Crystal & Space group & Method & Remark & Result \\
\hline
V$_2$RuPd & P4/nmm, tetragonal & r2SCAN & - & total magnetic moment 0.00 μB/formula unit \\
ZnNiO$_2$ & P4/mmm, tetragonal & r2SCAN+U & - & total spin moment per formula unit 0.00 μB \\
Al2Mn & Fm-3m & PBEsol & another spin order may be lower & M$_{tot}$ per f.u. 2.71 μB \\
GdNi4In & F-43m & PBEsol & - & net moment 6.97 μB/formula unit \\
CuGaSnS$_4$ & I$\bar{4}$, tetragonal & HSE06+D3 & - & net magnetic moment 0.00 μB/formula unit \\
lithium manganese(III) oxide (LiMnO$_2$) & P2/c, monoclinic & r2SCANh & - & magnetic moment 0.00 μB per formula unit \\
MgCd$_4$S$_5$ & P3m1, trigonal & r2SCAN & - & net moment 0.00 μB/formula unit \\
cesium tetraiodoferrate(III) (CsFeI$_4$) & Pnma, orthorhombic & r2SCAN+U+rVV10 & - & net magnetic moment 0.00 μB per formula unit \\
RbLiS & P4/nmm & r2SCAN & - & net moment 0.00 μB/formula unit \\
Ba2UNiO6 & Fm-3m & TASK & - & magnetic moment 2.00 μB per formula unit \\
Sc3Zr3MnSb2 & P-62m & r2SCAN & other calculations of this phase find no net moment & total magnetic moment 2.13 μB/formula unit \\
CeRh$_2$As$_2$ & P4/nmm, tetragonal & r2SCAN & - & total magnetic moment 0.36 μB per formula unit \\
YMnCu & Imma, orthorhombic & r2SCAN & - & total spin moment per formula unit 0.00 μB \\
BeH$_2$S$_2$ & Fdd2, orthorhombic & r2SCAN & - & net magnetic moment 0.00 μB per formula unit \\
tetragonal spinel lithium zinc niobate & - & r2SCAN & - & total magnetic moment 0.00 μB per formula unit \\
HgCdTeS & R3m, rhombohedral & r2SCAN+rVV10 & - & total spin moment 0.00 μB per formula unit \\
Mg$_2$Y$_4$MnCrB$_2$ & I4/mmm, tetragonal & PBEsol & another spin order may be lower & magnetic moment 4.41 μB per formula unit \\
Mn3Sn & P4mm & r2SCAN & - & total magnetic moment per formula unit 0.00 μB \\
Ti$_3$Sb$_2$Te & P6$_3$/mmc, hexagonal & r2SCAN & - & magnetic moment per formula unit 0.00 μB \\
W$_2$V$_2$SSe$_7$ & P3m1, trigonal & LDA & another spin order may be lower & magnetic moment 1.52 μB per formula unit \\
TlBa$_2$ReO$_6$ & R$\bar{3}$, rhombohedral & r2SCAN & - & total magnetic moment 0.00 μB per formula unit \\
YMnAs & Cmcm, orthorhombic & PBE & - & magnetic moment 0.00 μB per formula unit \\
CuZnSn2O6 & R3 & PBE+D3 & another spin order may be lower & total spin moment 1.01 μB/formula unit \\
antimony(III) oxide (Sb$_2$O$_3$) & Cmcm, orthorhombic & PBE & - & total magnetic moment 0.00 μB/formula unit \\